{"formula": "intermetallic MgNi₈", "sg": "#139", "xc": "r²SCAN", "400–700 nm absorption cross section per volume of a sphere in water in the small-particle limit [μm²/μm³]": 16, "700–1350 nm absorption cross section per volume of a sphere in water in the small-particle limit [μm²/μm³]": 3.8}
{"formula": "bixbyite In₂O₃", "case": "vacancy-mediated Hf diffusion on the In sublattice, q=-2", "xc": "RPA+ on HSE06's orbitals", "remark": "r2SCAN's value in the smaller cell, where this and the later corrections are taken, differs from the larger cell's by 0.22 eV; this method missed its lab check", "three-dimensional diffusion barrier [eV]": 3.10}
{"formula": "intermetallic Ca₂IrCu₃Ga₄", "sg": "#115", "xc": "r²SCAN", "ρλ along the worst axis [×10⁻¹⁶ Ω m²]": 48.6}
{"formula": "chromium vanadium oxide (Cr₄V₂O₉)", "sg": "#165", "xc": "r2SCAN+U", "avg. on-site spring constant k of Cr [N/m]": 337, "avg. on-site spring constant k of V [N/m]": 310, "avg. on-site spring constant k of O [N/m]": 230}
{"formula": "PtCuY₂Ba₂O₈", "sg": "#62", "xc": "r²SCAN", "incompressibility [GPa]": 132}
{"formula": "MgGeAs2", "sg": "I-42d", "xc": "r2SCAN+rVV10", "formation energy from the elements [eV/atom]": -0.34}
{"formula": "barium aluminum silicide (Ba₅Al₅Si)", "sg": "#187", "xc": "r²SCAN", "DOS(EF) [per eV per atom]": 0.30}
{"formula": "intermetallic Ca₂AuAg", "sg": "#123", "xc": "LDA", "frequency of the lowest Γ-point optical mode (negative values denote imaginary frequencies) [cm-1]": 30.21}
{"formula": "C₁₀H₈Br₂Cl₂CuN₂", "sg": "#14", "xc": "r2SCAN+rVV10", "electric field gradient (EFG) Vzz at nitrogen nuclei [×10²¹ V/m²]": -5.53, "asymmetry parameter of the electric field gradient at N": 0.14, "magnitude of the N quadrupole coupling constant [MHz]": 2.73, "highest N NQR frequency [MHz]": 2.14, "electric field gradient (EFG) Vzz at copper nuclei [×10²¹ V/m²]": -8.83, "asymmetry parameter of the electric field gradient at Cu": 0.06}
{"formula": "scandium aluminum telluride (Sc₃AlTe₆)", "sg": "#36", "xc": "r2SCAN+rVV10", "energy above the convex hull [meV per atom]": 104, "energy of cohesion [eV/atom]": 4.25, "density ρ [g/cm^3]": 5.33, "formation energy with SOC [eV/atom]": -1.099}
{"formula": "intermetallic FePd₂Au", "sg": "#123", "xc": "r²SCAN", "Fe spin moment magnitude (with SOC) [μB]": 3.57}
{"formula": "Nb₃Si₂(111)/NiF₂(100) interface", "xc": "r2SCAN+rVV10", "minimum distance across the interface d_min [Å]": 2.11, "interfacial dipole energy [eV]": -1.62}